Calculated properties

1. YScAl6 (P4/mmm): DFT-r2SCAN magnetic moment 0.00 μB/formula unit
2. Mn3HgSe2Te2 (P3m1): PBEsol+SOC (remark: not the ground state) magnetic moment 14.93 μB/formula unit
3. RbAu3Se2 (P-3m1, trigonal): rev-vdW-DF2 total spin moment per formula unit 0.00 μB
4. Ag3ReCl8 (C222, orthorhombic): r2SCAN+rVV10 net moment 2.33 μB/formula unit
5. Fr2CuCrS4 (Fddd): r2SCAN+rVV10 total magnetic moment per formula unit 1.00 μB
6. CeIn3Br6 (P21/c): r2SCAN+U total spin moment per formula unit 1.0 μB
7. 1T-tantalum(IV) selenide: DFT (LDA) magnetic moment 0.00 μB per formula unit
8. CeSi (cerium monosilicide) (Pnma, orthorhombic): DFT-r2SCAN (remark: the magnetic order is undecided) total magnetic moment 1.5 μB/formula unit
9. L10 CoPt: SCAN+rVV10 magnetic moment 2.39 μB per formula unit
10. Ge2VO6 (P42/mnm, tetragonal): r2SCAN+U magnetic moment 0.00 μB/formula unit
11. PbEuCl4 (P4/mmm): DFT-r2SCAN net moment per formula unit 7.00 μB
12. spinel zinc chromite: r2SCAN+U total magnetic moment per formula unit 0.00 μB
13. LiBiSc2Mo6O24 (P21, monoclinic): DFT-r2SCAN net moment per formula unit 0.00 μB
14. Ba2NiSeO6 (Fm-3m, cubic): PBEsol+SOC (remark: not the ground state) total spin moment 2.01 μB per formula unit
15. Cs2RbCo2F9 (P63/mmc, hexagonal): PBE+U (remark: another spin order may be lower) magnetic moment 7.99 μB/formula unit
16. Li2BeSi (R3m, rhombohedral): DFT-r2SCAN total spin moment per formula unit 0.00 μB